Simulation summary

r²SCAN run on CaRh2Sn (space group P4/mmm) finished: average interband contribution to Im(ε) in the 800–2500 nm range = 36
r²SCAN run on Mn2AlSi (space group I4/mmm) finished: average interband contribution to Im(ε) in the 800–2500 nm range = 24